PBEsol predicts that CaAuP (P63/mmc) has a modulus of rigidity (G) of 39 GPa and an E of 99 GPa.